DFT results

At the PBEsol level, TiTe3 (titanium tritelluride) (P4/mmm, #123) ((110) biaxial strain, ε∥ = +2%, ε⊥ = 0) shows a magnetic moment per atom of 0.47 μB/atom. At the rVV10+SOC level, MnTe2 (manganese ditelluride) (P-3m1, #164) shows a magnetic moment per atom of 1.03 μB/atom. At the r²SCAN+rVV10 level, Rb2TlNbCl6 (I4/m) shows a magnetic moment per atom of 0.00 μB/atom. According to r2SCAN, HfNbNi14 (P4/mmm) has a magnetic moment per atom of 0.35 μB/atom. According to r2SCAN, Ba2OsC2 (Fmmm) has a magnetic moment per atom of 0.10 μB/atom. According to r2SCAN, Mg2Co2P (P4/mbm, #127) has a magnetic moment per atom of 0.00 μB/atom. At the r2SCAN level, HfTa2C2 (Immm) shows a magnetic moment per atom of 0.00 μB/atom. According to HSE06, a (001)-oriented film of Cr2ZrS4 (thickness ≈ 11 Å, indices referred to the ordered cell, Te substituted for the outermost S) has a magnetic moment per atom of 0.46 μB/atom.